1. YHfZn2 in P4/mmm: DFT (PBEsol) average DOS within approximately ±0.4 eV of the Fermi level 0.721 states/eV per atom
2. SrMg11Pt in P-1, neutral platinum on the magnesium site (PtMg) (next to 8 Mg and 2 Pt), supercell size: 26 atoms: r2SCAN meta-GGA average DOS within approximately ±0.4 eV of the Fermi level 0.465 states/eV per atom
3. Ca3Pd7Ag2 in C2/m, neutral palladium on the calcium site (PdCa) (16-fold site), supercell size: 36 atoms: HSE12s average DOS within approximately ±0.4 eV of the Fermi level 0.344 states/eV per atom
4. C15 Laves phase TaV2, lead replacing tantalum (Pb(Ta)), 1/8 substitution: HSE06 hybrid DFT average DOS within approximately ±0.4 eV of the Fermi level 0.659 states/eV per atom
5. Ti5Mn4Co in P4/mmm: r2SCAN meta-GGA (remark: doubtful) average DOS within approximately ±0.4 eV of the Fermi level 0.771 states/eV per atom, spin polarization P close to the Fermi level -55.30 %, largest local magnetic moment (spin contribution) 2.051 μ_B
6. Hf8W4Al11Sn in C2/m: mBEEF average DOS within approximately ±0.4 eV of the Fermi level 0.590 states/eV per atom
7. Y8SnSb3Te4 in R-3m, neutral antimony-site vacancy (VSb), supercell size: 32 atoms: HISS average DOS within approximately ±0.4 eV of the Fermi level 0.338 states/eV per atom
8. La5Nb2O12 in C2/m, +0.75% uniaxial strain along [100]: DFT (PBEsol) average DOS within approximately ±0.4 eV of the Fermi level 0.104 states/eV per atom, strain energy 0.418 meV atom⁻¹, axial stress under uniaxial loading (tensile positive) 1.244 GPa
9. ZrTa2Rh9 in P-3m1: WC average DOS within approximately ±0.4 eV of the Fermi level 0.700 states/eV per atom
10. RuPt12Pd3 in P4/mmm, silver replacing platinum (AgPt) (site 4 of 5), 1/24 substitution: r2SCAN meta-GGA average DOS within approximately ±0.4 eV of the Fermi level 1.379 states/eV per atom
11. Ca2Rh in I4/mcm, neutral Ca vacancy, 24-atom cell: HISS average DOS within approximately ±0.4 eV of the Fermi level 0.431 states/eV per atom
12. HfTa5N6 in P-6m2: DFT (PBEsol) average DOS within approximately ±0.4 eV of the Fermi level 0.210 states/eV per atom